{"formula": "C15 TaV2", "xc": "AM05", "unit cell volume (24 atoms) [Å³]": 349.8}
{"formula": "InAlAs2", "sg": "#187", "xc": "PET-OMat-S (machine-learned potential)", "cell volume [Å³]": 102.4, "number of formula units Z": 1}
{"formula": "Zn5SeTe4", "sg": "Imm2", "xc": "Stillinger-Weber (force field)", "conventional cell volume [Å³]": 544.0, "number of formula units Z": 2}
{"formula": "PdSe", "sg": "#194", "xc": "SevenNet-l3i5 (machine-learned potential)", "unit-cell volume [Å³]": 75.87, "number of formula units Z": 2}
{"formula": "Nd2Pd3Sb4", "sg": "#115", "xc": "r2SCAN+rVV10", "unit cell volume (9 atoms) [Å³]": 217.2}
{"formula": "Ta2NbV3Ge4", "sg": "#38", "xc": "PBEsol", "conventional cell volume (Z = 2) [Å³]": 300.5}
{"formula": "LiZrIrSn", "sg": "#215", "xc": "PET-OMAD-S (machine-learned potential)", "cell volume V (Z = 4) [Å³]": 271.4, "volume per atom [Å³]": 16.96}
{"formula": "ordered GeSe0.5Te0.5", "sg": "#160", "xc": "LDA", "unit cell volume (hexagonal axes, 12 atoms) [Å³]": 301.3}
{"formula": "GeBiSe3", "sg": "R-3", "xc": "rVV10", "unit-cell volume (hexagonal axes, 30 atoms) [Å³]": 857.6}
{"formula": "Ho2TbCo9Sn6", "sg": "#189", "xc": "PBE", "unit cell volume (18 atoms) [Å³]": 310.5}
{"formula": "TiMo2SiN2", "sg": "#99", "xc": "BEEF-vdW", "unit cell volume (Z = 1) [Å³]": 73.24, "volume per atom [Å³]": 12.21}
{"formula": "Hg3Ag", "sg": "#65", "xc": "HSE06", "unit-cell volume (Z = 2) [Å³]": 180.2}